Simulation summary

crystal; symmetry; theory; total spin moment per formula unit [μB]
manganese iodide (MnI2); P42/nmc; r2SCAN+rVV10; 0.00
monoclinic LiMnO2; C2/m; DFT (PBE); 0.00
BaHgTe2; I4/mcm; r2SCAN+rVV10; 0.00
calcium tungsten oxide (CaWO4); Pbcn; r2SCAN meta-GGA; 0.00